DFT results

At the r2SCAN level, hexagonal La$_{2}$Ni$_{2}$SbAs (P$\bar{6}$m2) shows a mean interband ε2 from 800 to 2500 nm of 18. At the r2SCAN level, tetragonal BaAg$_{2}$GeAs (I4mm) shows a mean interband ε2 from 800 to 2500 nm of 9.4. At the r2SCAN level, orthorhombic Ti$_{2}$MoC$_{3}$ (Pnma) shows a mean interband ε2 from 800 to 2500 nm of 36. According to r2SCAN, orthorhombic NiPtGe$_{2}$ (Pmc2$_{1}$) has a mean interband ε2 from 800 to 2500 nm of 34. At the r2SCAN level, hexagonal NbIrGa (P$\bar{6}$2m) shows a mean interband ε2 from 800 to 2500 nm of 20. At the r2SCAN level, orthorhombic Nb$_{4}$NiC$_{2}$ (Cmcm) shows a mean interband ε2 from 800 to 2500 nm of 44. According to r2SCAN, tetragonal LaNiAl$_{5}$ (P4/mmm) has a mean interband ε2 from 800 to 2500 nm of 25. At the r2SCAN level, cubic YScZn$_{2}$ (Fm$\bar{3}$m) shows a mean interband ε2 from 800 to 2500 nm of 12. According to r2SCAN, tetragonal TiNbMoZn (P4mm) has a mean interband ε2 from 800 to 2500 nm of 41. According to r2SCAN, tetragonal Rh$_{2}$TiGe (I4/mmm) has a mean interband ε2 from 800 to 2500 nm of 24. According to r2SCAN, Ti5CoNi4 (P4/mmm) has a mean interband ε2 from 800 to 2500 nm of 32. At the r2SCAN level, Sc4Ru3Ir (I4/mmm) shows a mean interband ε2 from 800 to 2500 nm of 9.0. According to r2SCAN, tetragonal Hf$_{2}$Rh$_{4}$Pd$_{2}$B (I4/mmm) has a mean interband ε2 from 800 to 2500 nm of 19. At the r2SCAN level, monoclinic MgPd$_{5}$ (C2/m) shows a mean interband ε2 from 800 to 2500 nm of 41. According to r2SCAN, rhombohedral Rh$_{4}$PdPt$_{2}$ (R$\bar{3}$m) has a mean interband ε2 from 800 to 2500 nm of 78. According to r2SCAN, tetragonal HfNbSi (P4/nmm) has a mean interband ε2 from 800 to 2500 nm of 34. According to r2SCAN, hexagonal Sc$_{3}$AuAl$_{3}$Si$_{2}$ (P$\bar{6}$2m) has a mean interband ε2 from 800 to 2500 nm of 28. According to r2SCAN, Ti2Ga3Al4 (C2/m) has a mean interband ε2 from 800 to 2500 nm of 34. According to r2SCAN, tetragonal CaScAl$_{2}$ (P4/mmm) has a mean interband ε2 from 800 to 2500 nm of 17. At the r2SCAN level, tetragonal Ti$_{2}$Mn$_{2}$Fe$_{2}$GeSi (P$\bar{4}$m2) shows a mean interband ε2 from 800 to 2500 nm of 27. According to r2SCAN, Nb2V4Si3C3 (C2/c) has a mean interband ε2 from 800 to 2500 nm of 42. At the r2SCAN level, hexagonal SrFe$_{2}$Ga$_{9}$ (P6/mmm) shows a mean interband ε2 from 800 to 2500 nm of 28. According to r2SCAN, orthorhombic ZrNb$_{2}$C$_{3}$ (Immm) has a mean interband ε2 from 800 to 2500 nm of 19. According to r2SCAN, Zr3RhPd2Zn3 (P-62m) has a mean interband ε2 from 800 to 2500 nm of 39.